Computed values

compound, space group, experimental value, theory, result
BeLiO3Sb, P-1, -, r2SCAN, ρ_calc 3.76 g/cm3; cohesion energy 4.88 eV/atom
ClGdO5Te2, P4/mmm, -, r2SCAN+rVV10, ρ_calc 6.92 g/cm3; energy above the convex hull of competing phases 77 meV atom⁻¹; cohesion energy 4.62 eV/atom
Ca2FeO3, P-3m1, -, r2SCAN+U, ρ_calc 4.11 g/cm3; energy above the convex hull of competing phases 39 meV atom⁻¹
cesium molybdate, Fddd, "Cs2MoO4 (orthorhombic, Pnma): density 4.38 g/cm³ (298 K)", PBE, ρ_calc 3.88 g/cm3; energy above the convex hull of competing phases -185 meV atom⁻¹; cohesion energy 5.03 eV/atom